Boltzmann equation in r2SCAN, with Li's mass set to 23 gives lithiotantite (LiTa3O8) (temperature: 300, mass of: Li, mass: 23.0) an average lattice thermal conductivity at room temperature (BTE, r2SCAN) with the atomic mass of one element changed of 2.83 W/mK, a largest principal value of the r2SCAN BTE lattice thermal conductivity tensor at room temperature with the mass of one element artificially altered of 3.39 W/mK, a lattice thermal conductivity along the least conductive direction at room temperature (BTE, r2SCAN, one element's atomic mass modified) of 2.37 W/mK, a ratio of κph along the most conductive direction to that along the least conductive at room temperature with one element assigned a different mass (Boltzmann transport, r²SCAN meta-GGA) of 1.43, a direction-averaged κL at room temperature without isotope scattering (r2SCAN phonon BTE, modified atomic mass for one element) of 2.84 W/mK and an average frequency-normalised phonon broadening at room temperature from Boltzmann transport in r2SCAN with a modified mass for one element of 2.51 %. Boltzmann equation in r2SCAN, with Li's mass set to 63.5 gives chalcopyrite lithium indium diselenide (temperature: 300, mass of: Li, mass: 63.5) an average lattice thermal conductivity at room temperature (BTE, r2SCAN) with the atomic mass of one element changed of 4.83 W/mK, a largest principal value of the r2SCAN BTE lattice thermal conductivity tensor at room temperature with the mass of one element artificially altered of 5.83 W/mK, a lattice thermal conductivity along the least conductive direction at room temperature (BTE, r2SCAN, one element's atomic mass modified) of 4.33 W/mK, a ratio of κph along the most conductive direction to that along the least conductive at room temperature with one element assigned a different mass (Boltzmann transport, r²SCAN meta-GGA) of 1.35, a direction-averaged κL at room temperature without isotope scattering (r2SCAN phonon BTE, modified atomic mass for one element) of 4.93 W/mK and an average frequency-normalised phonon broadening at room temperature from Boltzmann transport in r2SCAN with a modified mass for one element of 1.30 %. Boltzmann equation in r2SCAN, with S's mass set to 79 predicts that La4Se7S [P1] (temperature: 300, mass of: S, mass: 79.0) has an average lattice thermal conductivity at room temperature (BTE, r2SCAN) with the atomic mass of one element changed of 1.83 W/mK, a largest principal value of the r2SCAN BTE lattice thermal conductivity tensor at room temperature with the mass of one element artificially altered of 1.94 W/mK, a lattice thermal conductivity along the least conductive direction at room temperature (BTE, r2SCAN, one element's atomic mass modified) of 1.66 W/mK, a ratio of κph along the most conductive direction to that along the least conductive at room temperature with one element assigned a different mass (Boltzmann transport, r²SCAN meta-GGA) of 1.17, a direction-averaged κL at room temperature without isotope scattering (r2SCAN phonon BTE, modified atomic mass for one element) of 1.86 W/mK and an average frequency-normalised phonon broadening at room temperature from Boltzmann transport in r2SCAN with a modified mass for one element of 1.62 %. Boltzmann equation in r2SCAN, with Li's mass set to 63.5 predicts that Li2ZnSiTe4 [I-42m] (temperature: 300, mass of: Li, mass: 63.5) has an average lattice thermal conductivity at room temperature (BTE, r2SCAN) with the atomic mass of one element changed of 3.42 W/mK, a largest principal value of the r2SCAN BTE lattice thermal conductivity tensor at room temperature with the mass of one element artificially altered of 4.09 W/mK, a lattice thermal conductivity along the least conductive direction at room temperature (BTE, r2SCAN, one element's atomic mass modified) of 2.08 W/mK, a ratio of κph along the most conductive direction to that along the least conductive at room temperature with one element assigned a different mass (Boltzmann transport, r²SCAN meta-GGA) of 1.97, a direction-averaged κL at room temperature without isotope scattering (r2SCAN phonon BTE, modified atomic mass for one element) of 3.53 W/mK and an average frequency-normalised phonon broadening at room temperature from Boltzmann transport in r2SCAN with a modified mass for one element of 1.34 %. Boltzmann equation in r2SCAN, with K's mass set to 133 predicts that KVMo2Se6 [P-62m] (temperature: 300, mass of: K, mass: 133.0) has an average lattice thermal conductivity at room temperature (BTE, r2SCAN) with the atomic mass of one element changed of 5.46 W/mK, a largest principal value of the r2SCAN BTE lattice thermal conductivity tensor at room temperature with the mass of one element artificially altered of 7.87 W/mK, a lattice thermal conductivity along the least conductive direction at room temperature (BTE, r2SCAN, one element's atomic mass modified) of 0.65 W/mK, a ratio of κph along the most conductive direction to that along the least conductive at room temperature with one element assigned a different mass (Boltzmann transport, r²SCAN meta-GGA) of 12.12, a direction-averaged κL at room temperature without isotope scattering (r2SCAN phonon BTE, modified atomic mass for one element) of 5.78 W/mK and an average frequency-normalised phonon broadening at room temperature from Boltzmann transport in r2SCAN with a modified mass for one element of 0.90 %. Boltzmann equation in r2SCAN, with Lu's mass set to 44 gives Lu2Sn2O7 [Fd-3m] (temperature: 300, mass of: Lu, mass: 44.0) an average lattice thermal conductivity at room temperature (BTE, r2SCAN) with the atomic mass of one element changed of 4.07 W/mK, a largest principal value of the r2SCAN BTE lattice thermal conductivity tensor at room temperature with the mass of one element artificially altered of 4.07 W/mK, a lattice thermal conductivity along the least conductive direction at room temperature (BTE, r2SCAN, one element's atomic mass modified) of 4.07 W/mK, a ratio of κph along the most conductive direction to that along the least conductive at room temperature with one element assigned a different mass (Boltzmann transport, r²SCAN meta-GGA) of 1.00, a direction-averaged κL at room temperature without isotope scattering (r2SCAN phonon BTE, modified atomic mass for one element) of 4.08 W/mK and an average frequency-normalised phonon broadening at room temperature from Boltzmann transport in r2SCAN with a modified mass for one element of 5.74 %.